Computed values

| Crystal | Method | Remark | Result |
|---|---|---|---|
| cubic AlAs (110) with a cubic AlP (110) overlayer | hybrid DFT (HSE06) | this method missed its lab check | CBM of AlP relative to AlAs -0.43 eV |
| tetragonal CuAlS2 (110) with a cubic BeSe (110) overlayer | r2SCAN+rVV10 | this method missed its lab check | CBM of BeSe relative to CuAlS2 0.10 eV |